chalcopyrite copper aluminium ditelluride was studied in HSE06, where its unit cell volume (Z = 4) equals 442.8 Å³.
Within HSE12s, Ru3MoSi2 (P4/mmm) is found to have a unit cell volume of 76.31 Å³ and a number of formula units Z of 1.
Within PET-OMat-S (machine-learned potential), V6PdPtSi4 (Pm) is found to have a volume of the unit cell (Z = 1) of 163.5 Å³.
Within PET-MAD-S 1.6 (machine-learned potential), In4AsP2N (P-42m) is found to have a volume of the conventional unit cell of 187.0 Å³ and a number of atoms in the cell of 8.
Within r2SCAN, GaZnSr (P63/mmc) is found to have a unit cell volume of 149.8 Å³ and a number of atoms in the cell of 6.
Within BKS (force field), rutile-type silicon(IV) oxide is found to have a volume of the conventional unit cell of 45.75 Å³, a number of formula units Z of 2 and a volume per atom of 7.625 Å³.
Nb5VN6 (R32) was studied in PBEsol, where its conventional cell volume (hexagonal axes, 36 atoms) equals 371.0 Å³ and its volume per atom equals 10.31 Å³.
BiSbTe2Cl2 (Pm) was studied in HSE06+D3, where its cell volume V equals 195.8 Å³, its number of atoms in the cell equals 6 and its volume per atom equals 32.63 Å³.